Formula, Symmetry, Theory, Remark, First-shell ⟨d⟩ at the Zn site [Å]
ZnCd₃Te₃S, "Cm, #8", r²SCAN, doubtful: a label or description may not fit the structure that was computed, 2.353